Simulation summary

## CoRhSb2 (space group Pmma, no. 51)
DFT-r2SCAN results
magnitude of ms(Co) with SOC: 0.95 μ_B

## Sr2Ni5Zn12 (space group R-3m, no. 166)
DFT-r2SCAN results
mean Bader effective charge QB of Sr: 1.31 e
mean Bader effective charge QB of Ni: -0.32 e
mean Bader effective charge QB of Zn: -0.08 e